DFT results

Task: estimate the r²SCAN with HSE06 band edges result for Al on Ti's site in LiNbO3-type MgTiO3 (space group R3c) (remark: further charges may be stable).
Answer: 0–0 transition energy for electron capture starting from charge state 0 3.79 eV, relaxation energy for electron capture in charge state 0 1.27 eV, average phonon energy for electron capture in charge state 0 60 meV, lower bound on the Huang–Rhys factor S for electron capture in charge state 0 21.0, classical barrier height Eb for radiationless electron capture at defect charge 0 1.26 eV and emission maximum assuming radiative electron capture by a center of charge 0 2.53 eV

Q: What does r2SCAN give for tetragonal TaVO5 (space group P4/n)?
A: The modulus of rigidity is 56.4 GPa, the Young's modulus is 125 GPa, the Poisson coefficient is 0.10, the mass per unit volume is 5.70 g/cm3, the bulk modulus B is 51.5 GPa and the universal anisotropy is 0.48.